DFT results

crystal, symmetry, theory, optimally tuned α_SR [%], quadratic spread of the Wannier function used to tune the functional [Å²]
Ba4ZrO6, R-3c, an optimally tuned hybrid (PBE-based), 23.4, 1.72